1. AgCu3O4 [P2/m], (10-1) surface, slab: large: r²SCAN adsorption energy of F by r2SCAN 0.01 eV